Within DFT-HSE06, MgHgTe2 (space group Pmn2_1, no. 31) is found to have a formation energy per atom of -0.7 eV atom⁻¹.
Within DFT-r2SCAN, SrCaAl4O8 (space group Pm, no. 6) is found to have a maximum phonon frequency at Γ (simulation cell) of 731.5 cm^-1 and an enthalpy of mixing ΔH_mix from the P21/m end members CaAl2O4 and SrAl2O4 of 8.301 meV per atom.
Within DFT-r2SCAN, Mg2Ni2In (space group C2/c, no. 15) is found to have an absorption cross section per unit volume of a small sphere in water from 400 to 700 nm of 16 μm²/μm³ and an absorption cross section per unit volume of a small sphere in water from 700 to 1350 nm of 4.7 μm²/μm³.
Ni3Se4O10Cl2 (space group C2/m, no. 12) was studied in r2SCAN+U, where its stiffness matrix element C11 equals 61.3 GPa, its stiffness matrix element C12 equals 28.4 GPa, its stiffness matrix element C13 equals 33.9 GPa, its stiffness matrix element C22 equals 127 GPa, its stiffness matrix element C23 equals 35.7 GPa and its stiffness matrix element C33 equals 86.3 GPa.